Simulation summary

With r2SCAN+rVV10 shifted to the HSE06 gap, we obtain for RbNa2Ag3Sb2 (space group No. 166) a refractive index for 589 nm light polarised normal to the c axis of 4.25 and a refractive index n in the crystallographic c direction at λ = 589 nm of 5.29.

Calculations on Pm-3m RuAl(100) on P-421m BaS3(001) with r2SCAN+rVV10 yield a shortest film–substrate distance of 2.27 Å and a dipole-induced potential shift at the interface of -0.38 eV.

With r2SCAN, we obtain for LaAgO3 (space group No. 40) a hole effective mass (harmonic mean over directions) of 2.137 m0.

With r2SCAN+rVV10, we obtain for hübnerite (manganese tungsten oxide) a MFP below which phonons contribute 50% of κ_lat at room temperature (r²SCAN, BTE) of 26.7 nm and a four-phonon scattering fraction for heat-carrying modes at room temperature from the Boltzmann transport equation with r2SCAN of 4.4 %.

With r2SCAN, we obtain for hexagonal WO3 (space group P6/mmm) an electron effective mass m* of 0.34 m0. In experiments on WO3 (P21/c), the electron mass is 0.9 m_e (298 K, approximate value).

With r2SCAN, we obtain for Ho5Ge3C (space group P63/mcm) a Ho 5d partial density of states at the Fermi level per eV per Ho atom of 0.68, a Ge 4s partial density of states at the Fermi level per eV per Ge atom of 0.007, a Ge 4p partial density of states at the Fermi level per eV per Ge atom of 0.66 and a C 2p partial density of states at the Fermi level per eV per C atom of 0.76.

With r2SCAN+rVV10, we obtain for NbOIBr (space group No. 5) a hole mass parallel to the c-axis of 1.6 m0, a m_h* normal to the bc plane of 4.1 m0 and an effective mass of holes in the b direction of 38 m0.

Calculations on C4H10BClN2O (space group P-1) with r2SCAN+rVV10 yield a shortest H–N bond length of 1.04 Å, a shortest C–H bond length of 1.09 Å, a shortest C–N bond length of 1.16 Å, a shortest H–B bond length of 1.20 Å, a shortest C–O bond length of 1.43 Å and a shortest C–Cl bond length of 1.80 Å.